DFT results

amorphous Sb23Sn9Te68 | r2SCAN+rVV10 (remark: a learned potential made the glass; its conductivities tend to be high) | Cahill-Pohl minimum thermal conductivity at 300 K: 0.23 W/(m K) | Cahill-Pohl minimum thermal conductivity at high temperature: 0.24 W/(m K) | longitudinal speed of sound: 2.24 km/s | transverse speed of sound: 1.16 km/s
ScCuAl in P-62m | r²SCAN | interband ε2 (3 eV): 10 | interband ε2 (5 eV): 9.5
MgNi2O4 in I41/a, (110) face, outermost layer O, subsurface Ni2O2, from the bulk band edges | HSE06 | surface ionization energy: 7.40 eV
TiWInC in P63mc | r2SCAN+rVV10 | energy of formation: -0.42 eV per atom
Ca3RhO6 in R-3, at T = 300 K | r²SCAN | lattice thermal conductivity within one 100 nm grain (a): 4.5 W/(m K) | lattice thermal conductivity within one 100 nm grain (b): 4.5 W/(m K) | lattice thermal conductivity within one 100 nm grain (c): 3.9 W/(m K)
Al4NPAs2 in P-42m, -2% isotropic strain within the (001) plane | GGA-PBEsol | lowest optical phonon at the zone centre (negative if imaginary): 95.82 cm⁻¹
La2SbN in P4/nmm | r2SCAN+rVV10 | net moment: 0.00 μB per atom
Cr3W3Pt2 in R32 | HSE06 (remark: doubtful: it includes the strain energy of another functional's geometry) | energy of mixing from Cr3Pt and W3Pt in the Pm-3n structure: -304.1 meV/atom
CoV3O8 in P1 | r2SCAN+U | Curie Weiss temperature: -94 K
Pb3SnSe4 in R-3m, -1% isotropic strain within the (0001) plane | HSE06 | calculated band gap: 0.31 eV
Ca5Sb3Cl in P63/mcm | r2SCAN+rVV10 | energy of formation: -1.55 eV per atom
CrP2Se6 in R3 | r2SCAN+rVV10 | shear modulus: 12.6 GPa | Young's modulus: 31.9 GPa | Poisson ratio: 0.27 | density: 4.47 g/cm³ | hydrostatic bulk modulus: 19.6 GPa | universal anisotropy index: 2.3